DFT results

La2Mg4NiRu (Amm2); r2SCAN; distance to the convex hull: 28 meV atom⁻¹; cohesive energy: 3.39 eV/atom; density of states at the Fermi level: 0.63 per eV per atom; bare Sommerfeld coefficient: 11.92 mJ/(mol K²); density ρ: 4.89 g/cm^3
Ir4TaMg3 (P4/mmm, No. 123); r2SCAN; distance to the convex hull: 0.0 meV atom⁻¹; cohesive energy: 5.82 eV/atom; density of states at the Fermi level: 0.22 per eV per atom; bare Sommerfeld coefficient: 4.08 mJ/(mol K²); density ρ: 14.16 g/cm^3; formation energy per atom including spin-orbit coupling: -0.602 eV/atom